gold sesquioxide (Au₂O₃) (Fdd2) by r2SCAN meta-GGA => single-crystal elastic constant C11 213 GPa, single-crystal elastic constant C12 79.6 GPa, single-crystal elastic constant C13 87.8 GPa, single-crystal elastic constant C22 237 GPa, single-crystal elastic constant C23 77.1 GPa, single-crystal elastic constant C33 94.8 GPa
Au₂B₂Se₃S (C2) by r2SCAN meta-GGA => r2SCAN band gap without spin-orbit coupling 1.28 eV